First-principles data

MACE-MPA-0 (machine-learned potential) gives Cu₄AgNi [Cm] a unit-cell volume of 154.1 Å³, a number of atoms in the cell of 12 and a volume per atom of 12.84 Å³.
r2SCAN+U predicts that HfWO4 [I41/amd] has a unit-cell volume of 251.5 Å³, a number of atoms in the cell of 24 and a volume per atom of 10.48 Å³.